First-principles data

formula  symmetry  system  method  result
SrInGaTe4  I222  element: Sr  r²SCAN, harmonic  zero-point energy by r2SCAN 19.4 meV per atom; vibrational entropy at 298 K by r2SCAN 324.8 J/(mol K); harmonic heat capacity at 298 K by r2SCAN 170.1 J/(mol K); mean frequency of Sr's vibrations by r2SCAN 76 cm⁻¹
ThRhGe  I41md, no. 109  -  r²SCAN, harmonic  zero-point energy by r2SCAN 21.9 meV per atom; vibrational entropy at 298 K by r2SCAN 131.1 J/(mol K)